At the SevenNet-l3i5 (machine-learned potential) level, CuAu-I GaAlAs2 shows a volume of the conventional unit cell of 95.18 Å³, a number of formula units Z of 1 and a volume per atom of 23.80 Å³.
At the GGA-PBEsol level, cubic Ca3AsSb in No. 221 shows a volume of the conventional unit cell (5 atoms) of 159.6 Å³ and a volume per atom of 31.92 Å³.
According to HSE, α-PbO2-type germania has a volume of the conventional unit cell (12 atoms) of 109.1 Å³.
At the GGA-PBE level, B4 magnesium selenide shows a volume of the conventional unit cell (4 atoms) of 107.8 Å³ and a volume per atom of 26.95 Å³.
According to GGA-PBEsol, NaZnSb in P4/nmm has a volume of the conventional unit cell (6 atoms) of 142.9 Å³.
According to r²SCAN, PmErCl6 in P-6 has a volume of the conventional unit cell of 194.7 Å³ and a number of formula units Z of 1.
At the r2SCAN+rVV10 level, WVTe4 in Cmm2 shows a volume of the conventional unit cell of 310.5 Å³ and a number of formula units Z of 2.
According to r²SCAN, TaWC2 in P4/mmm has a volume of the conventional unit cell (Z = 1) of 42.93 Å³ and a volume per atom of 10.73 Å³.